r²SCAN predicts that Mg8Sn2Si (space group C2/m) has a cell volume (Z = 2) of 505.6 Å³.

GGA-PBE gives MgZnTi2O6 (space group R3) a cell volume (hexagonal axes, 30 atoms) of 317.0 Å³.

r2SCANh gives NaBiNiTeO6 (space group P21) a unit cell volume of 236.2 Å³ and a number of formula units Z of 2.

PET-OMAD-S (machine-learned potential) gives Ge3Si (space group Cm) a unit cell volume of 351.3 Å³, a number of formula units Z of 4 and a volume per atom of 21.96 Å³.

r²SCAN gives ZnGa7Al4 (space group P-1) a cell volume V of 200.0 Å³, a number of formula units Z of 1 and a volume per atom of 16.67 Å³.

r²SCAN gives Rb4Na2Pd3H6 (space group C2/m) a volume of the conventional unit cell (30 atoms) of 628.8 Å³ and a volume per atom of 20.96 Å³.

HISS predicts that MgCdSn2Bi4 (space group I-4) has a unit cell volume (16 atoms) of 594.6 Å³.

PET-OMAD-S (machine-learned potential) predicts that AgCu2Sn (space group Pmn21) has a volume of the unit cell of 122.3 Å³ and a number of atoms in the cell of 8.

LAK gives rutile-type SiO2 a unit cell volume of 47.11 Å³, a number of formula units Z of 2 and a volume per atom of 7.852 Å³.

r²SCAN gives SbAl2NAs2 (space group Imm2) a volume of the conventional unit cell (12 atoms) of 244.8 Å³ and a volume per atom of 20.40 Å³.

r²SCAN predicts that La2Pt15Au2 (space group R-3m) has a volume of the unit cell (hexagonal axes, Z = 3) of 1008 Å³.

LDA predicts that HfInSe2 (space group R3m) has a unit cell volume (hexagonal axes, Z = 3) of 284.7 Å³ and a volume per atom of 23.73 Å³.